Computed values

tetragonal K2AsF5 in I4mm, tetragonal
functional: QSGW
computed lowest direct band-gap energy E_dir: 9.745 eV

orthorhombic lutetium aluminum tantalum oxide LuAlTa2O8 in Imm2, orthorhombic, at the lattice parameters of ScAlTa2O8
functional: r²SCAN
computed lowest direct band-gap energy E_dir: 3.288 eV

monoclinic ordered Si0.5Ge0.5 in Cm, monoclinic
functional: PBEsol
computed lowest direct band-gap energy E_dir: 0.294 eV

RbYO2 in P63/mmc
functional: RS-DDH
computed lowest direct band-gap energy E_dir: 6.278 eV

tetragonal beryllium silver vanadium oxide BeAgVO4 in I-4, tetragonal
functional: LDA+U
computed lowest direct band-gap energy E_dir: 2.225 eV

C16H11ClO in P1
functional: HSE06+D3
computed lowest direct band-gap energy E_dir: 3.177 eV

cubic K2SF6 in Fm-3m, cubic
functional: HSE06
computed lowest direct band-gap energy E_dir: 5.214 eV

monoclinic Ti2HfS4Se2 in Cm, monoclinic
functional: HSE06+D3(BJ)
computed lowest direct band-gap energy E_dir: 0.918 eV